Computed values

With DFT-HSE06, we obtain for substitutional P on the Ge site paired with a vacant Ge site (PGe–VGe) in hexagonal GeO2 (remark: P_Ge–v_Ge can rearrange into a lower defect) a net spin moment (charge -1) of 0 μB.